DFT results

ScZrMo2C4 in P-3m1 | linear response in r2SCAN | e-ph coupling parameter λ from the r²SCAN meta-GGA 0.82
TiAl3-type Pd3In | linear response in r2SCAN | e-ph coupling parameter λ from the r²SCAN meta-GGA 0.13
AgAu2 in I4/mmm | linear response in r2SCAN | e-ph coupling parameter λ from the r²SCAN meta-GGA 0.20
Zr4TcOs3 in Im-3m | linear response in r2SCAN | e-ph coupling parameter λ from the r²SCAN meta-GGA 0.10
RuIrB4 in Pmm2 | linear response in r2SCAN | e-ph coupling parameter λ from the r²SCAN meta-GGA 2.76
Hf3Tc3BeGe2 in P-62m | linear response in r2SCAN | e-ph coupling parameter λ from the r²SCAN meta-GGA 0.45
AgCdAl8 in P3m1 | linear response in r2SCAN | e-ph coupling parameter λ from the r²SCAN meta-GGA 0.42